Calculated properties

D03 Fe$_3$Ga was studied in SevenNet-l3i5 (machine-learned potential), where its isotropic shear modulus μ (Hill approximation) equals 36.04 GPa, its Young's modulus (Voigt–Reuss–Hill average) equals 99.66 GPa, its elastic tensor component C$_{11}$ equals 151.8 GPa, its elastic tensor component C$_{12}$ equals 136.4 GPa, its elastic tensor component C$_{44}$ equals 86.73 GPa and its isotropic Poisson ratio (VRH) equals 0.383. Within GGA-PBEsol, Mg$_2$O$_3$Zn in P-3m1 is found to have an isotropic shear modulus μ (Hill approximation) of 97.29 GPa, a Young's modulus (Voigt–Reuss–Hill average) of 244.9 GPa, an elastic tensor component C$_{11}$ of 319.9 GPa, an elastic tensor component C$_{12}$ of 99.14 GPa and an elastic tensor component C$_{13}$ of 88.52 GPa. Within PET-OMAD-S (machine-learned potential), Ba$_3$CaTe$_4$ in Cmmm is found to have an isotropic shear modulus μ (Hill approximation) of 18.12 GPa, a Young's modulus (Voigt–Reuss–Hill average) of 45.67 GPa, an isotropic Poisson ratio (VRH) of 0.261, a polycrystalline longitudinal sound velocity of 3.315 km/s, an aggregate shear-wave velocity V$_S$ of 1.887 km/s and a θ$_D$ from elastic constants of 183.7 K. Within PET-MAD-S 1.6 (machine-learned potential), CNZr$_2$ in Pmmm ((3,3) superlattice) is found to have an isotropic shear modulus μ (Hill approximation) of 150.3 GPa, a Young's modulus (Voigt–Reuss–Hill average) of 365.1 GPa, an isotropic Poisson ratio (VRH) of 0.215, a polycrystalline longitudinal sound velocity of 7.776 km/s, an aggregate shear-wave velocity V$_S$ of 4.687 km/s and a θ$_D$ from elastic constants of 662.2 K. Within PET-OMAD-S (machine-learned potential), BeKP in P6$_3$/mmc is found to have an isotropic shear modulus μ (Hill approximation) of 37.15 GPa, a Young's modulus (Voigt–Reuss–Hill average) of 88.28 GPa, an elastic tensor component C$_{11}$ of 138.4 GPa, an elastic tensor component C$_{12}$ of 26.93 GPa, an elastic tensor component C$_{13}$ of 10.10 GPa and an elastic tensor component C$_{33}$ of 76.13 GPa. Co$_6$NiPdPt in Cm was studied in PET-OMat-S (machine-learned potential), where its isotropic shear modulus μ (Hill approximation) equals 84.92 GPa, its Young's modulus (Voigt–Reuss–Hill average) equals 217.4 GPa, its ω$_{max}$(Γ) of the simulation cell equals 249.8 cm⁻¹, its ΔH$_{mix}$ relative to Co$_6$Pt$_2$Ni (C2/m) and Co$_6$Pd$_2$Ni (C2/m) equals -0.837 meV/atom, its isotropic Poisson ratio (VRH) equals 0.280 and its polycrystalline longitudinal sound velocity equals 5.028 km/s. Au$_2$CaSn$_2$Sr in P-3m1 was studied in SevenNet-0 (machine-learned potential), where its isotropic shear modulus μ (Hill approximation) equals 15.94 GPa, its Young's modulus (Voigt–Reuss–Hill average) equals 43.22 GPa, its elastic tensor component C$_{11}$ equals 95.94 GPa, its elastic tensor component C$_{12}$ equals 56.37 GPa, its elastic tensor component C$_{13}$ equals 33.84 GPa and its elastic tensor component C$_{33}$ equals 49.47 GPa. Within GGA-PBEsol, Hg$_2$MgSTe$_2$ in P3m1 is found to have an isotropic shear modulus μ (Hill approximation) of 14.12 GPa, a Young's modulus (Voigt–Reuss–Hill average) of 38.18 GPa, an elastic tensor component C$_{11}$ of 68.37 GPa, an elastic tensor component C$_{12}$ of 34.56 GPa, an elastic tensor component C$_{13}$ of 28.42 GPa and an elastic tensor component C$_{33}$ of 68.71 GPa. HfNb2IrO8 in Cmmm was studied in MACE-MPA-0 (machine-learned potential), where its isotropic shear modulus μ (Hill approximation) equals 78.80 GPa, its Young's modulus (Voigt–Reuss–Hill average) equals 212.6 GPa, its isotropic Poisson ratio (VRH) equals 0.349, its polycrystalline longitudinal sound velocity equals 6.585 km/s, its aggregate shear-wave velocity V$_S$ equals 3.173 km/s and its θ$_D$ from elastic constants equals 462.5 K. Cd$_2$HgS$_3$ in Cc was studied in GGA-PBEsol, where its isotropic shear modulus μ (Hill approximation) equals 17.02 GPa, its Young's modulus (Voigt–Reuss–Hill average) equals 46.73 GPa, its isotropic Poisson ratio (VRH) equals 0.373, its polycrystalline longitudinal sound velocity equals 3.816 km/s and its aggregate shear-wave velocity V$_S$ equals 1.718 km/s. Within HISS, Au$_2$ClHRb$_4$ in P2/m is found to have an isotropic shear modulus μ (Hill approximation) of 5.99 GPa, a Young's modulus (Voigt–Reuss–Hill average) of 15.26 GPa, an ω$_{max}$(Γ) of the simulation cell of 441.9 cm⁻¹, an isotropic Poisson ratio (VRH) of 0.273, a polycrystalline longitudinal sound velocity of 2.136 km/s and an aggregate shear-wave velocity V$_S$ of 1.193 km/s. Within PET-OMAD-S (machine-learned potential), Ga$_5$Sb$_3$Se$_3$ in Pmm2 is found to have an isotropic shear modulus μ (Hill approximation) of 17.93 GPa, a Young's modulus (Voigt–Reuss–Hill average) of 45.41 GPa, an isotropic Poisson ratio (VRH) of 0.266, a polycrystalline longitudinal sound velocity of 3.294 km/s, an aggregate shear-wave velocity V$_S$ of 1.859 km/s and a θ$_D$ from elastic constants of 203.6 K. Al$_2$GaIn$_3$P$_3$Sb$_3$ in Pmm2 was studied in GGA-PBEsol, where its isotropic shear modulus μ (Hill approximation) equals 29.88 GPa, its Young's modulus (Voigt–Reuss–Hill average) equals 76.59 GPa, its ω$_{max}$(Γ) of the simulation cell equals 396.4 cm⁻¹, its ΔH$_{mix}$ relative to GaAl$_5$P$_3$Sb$_3$ (Pmm2) and GaIn$_5$P$_3$Sb$_3$ (Pmm2) equals 2.503 meV/atom, its isotropic Poisson ratio (VRH) equals 0.281 and its estimated Vickers hardness (empirical correlation) equals 4.512 GPa. Ga$_5$InSb$_6$ in P3m1 was studied in GGA-PBEsol, where its isotropic shear modulus μ (Hill approximation) equals 27.03 GPa, its Young's modulus (Voigt–Reuss–Hill average) equals 68.57 GPa, its elastic tensor component C$_{11}$ equals 88.52 GPa, its elastic tensor component C$_{12}$ equals 31.01 GPa, its elastic tensor component C$_{13}$ equals 27.41 GPa and its elastic tensor component C$_{33}$ equals 95.26 GPa. AsInZr$_2$ in R3m was studied in PET-OMAD-S (machine-learned potential), where its isotropic shear modulus μ (Hill approximation) equals 43.18 GPa, its Young's modulus (Voigt–Reuss–Hill average) equals 112.6 GPa, its elastic tensor component C$_{11}$ equals 131.1 GPa, its elastic tensor component C$_{12}$ equals 65.25 GPa, its elastic tensor component C$_{13}$ equals 79.57 GPa and its elastic tensor component C$_{33}$ equals 155.7 GPa. MoSi2-type AlAu$_2$ was studied in PET-MAD-S 1.6 (machine-learned potential), where its isotropic shear modulus μ (Hill approximation) equals 27.49 GPa, its Young's modulus (Voigt–Reuss–Hill average) equals 77.05 GPa and its isotropic Poisson ratio (VRH) equals 0.402. AlBe$_2$CuS$_4$ in I-42m was studied in GGA-PBEsol, where its isotropic shear modulus μ (Hill approximation) equals 48.86 GPa, its Young's modulus (Voigt–Reuss–Hill average) equals 125.0 GPa, its elastic tensor component C$_{11}$ equals 134.2 GPa, its elastic tensor component C$_{12}$ equals 68.83 GPa and its elastic tensor component C$_{13}$ equals 74.35 GPa. NTi$_2$Zr in Cmmm was studied in SevenNet-l3i5 (machine-learned potential), where its isotropic shear modulus μ (Hill approximation) equals 44.42 GPa, its Young's modulus (Voigt–Reuss–Hill average) equals 118.0 GPa, its isotropic Poisson ratio (VRH) equals 0.329, its polycrystalline longitudinal sound velocity equals 5.643 km/s, its aggregate shear-wave velocity V$_S$ equals 2.852 km/s and its θ$_D$ from elastic constants equals 383.6 K. Y2CuAgSe4 in C2/m (C2/m order with 100% unlike pairs) was studied in MACE-MPA-0 (machine-learned potential), where its isotropic shear modulus μ (Hill approximation) equals 19.60 GPa, its Young's modulus (Voigt–Reuss–Hill average) equals 51.41 GPa, its ω$_{max}$(Γ) of the simulation cell equals 203.5 cm⁻¹, its energy per atom referenced to the Pm atomic arrangement equals 3.224 meV/atom, its isotropic Poisson ratio (VRH) equals 0.312 and its polycrystalline longitudinal sound velocity equals 3.614 km/s. ScTi$_3$ in Cmcm was studied in PET-OMat-S (machine-learned potential), where its isotropic shear modulus μ (Hill approximation) equals 54.84 GPa, its Young's modulus (Voigt–Reuss–Hill average) equals 135.3 GPa, its isotropic Poisson ratio (VRH) equals 0.234, its polycrystalline longitudinal sound velocity equals 6.164 km/s, its aggregate shear-wave velocity V$_S$ equals 3.634 km/s and its θ$_D$ from elastic constants equals 450.5 K. CdPb$_4$S$_3$Se$_2$ in I4mm was studied in GGA-PBEsol, where its isotropic shear modulus μ (Hill approximation) equals 26.88 GPa, its Young's modulus (Voigt–Reuss–Hill average) equals 69.64 GPa, its elastic tensor component C$_{11}$ equals 93.54 GPa, its elastic tensor component C$_{12}$ equals 56.02 GPa, its elastic tensor component C$_{13}$ equals 19.61 GPa and its elastic tensor component C$_{33}$ equals 132.9 GPa. Ga$_4$MgO$_{10}$Pb$_3$ in P1 was studied in GGA-PBEsol, where its isotropic shear modulus μ (Hill approximation) equals 30.66 GPa, its Young's modulus (Voigt–Reuss–Hill average) equals 78.54 GPa, its isotropic Poisson ratio (VRH) equals 0.281, its polycrystalline longitudinal sound velocity equals 3.831 km/s and its aggregate shear-wave velocity V$_S$ equals 2.115 km/s. Within GGA-PBEsol, AgAlHg$_2$Te$_4$ in I-42m is found to have an isotropic shear modulus μ (Hill approximation) of 15.81 GPa, a Young's modulus (Voigt–Reuss–Hill average) of 42.51 GPa, an elastic tensor component C$_{11}$ of 59.20 GPa, an elastic tensor component C$_{12}$ of 39.13 GPa, an elastic tensor component C$_{13}$ of 39.41 GPa and an elastic tensor component C$_{33}$ of 56.46 GPa. Within PET-MAD-S 1.6 (machine-learned potential), CNbO$_8$Rb$_3$ in Cm is found to have an isotropic shear modulus μ (Hill approximation) of 11.59 GPa, a Young's modulus (Voigt–Reuss–Hill average) of 30.53 GPa, an isotropic Poisson ratio (VRH) of 0.317, a polycrystalline longitudinal sound velocity of 3.463 km/s, an aggregate shear-wave velocity V$_S$ of 1.794 km/s and a θ$_D$ from elastic constants of 230.9 K.